Simulation summary

## CdSnSeTe (R3m)
DFT-PBE results
volume of the unit cell (hexagonal axes): 338.9 Å³
number of formula units Z: 3
volume per atom: 28.24 Å³

## bcc gold
DFT-r2SCAN results
conventional cell volume: 35.34 Å³
number of atoms in the cell: 2